First-principles data

Task: estimate the r²SCAN result for cubic GaLa (Pm-3m, No. 221).
Answer: ωp 3.72 eV, RMS Fermi velocity 5.84 ×10⁵ m/s and interconnect figure of merit ρλ 24.9 ×10⁻¹⁶ Ω m²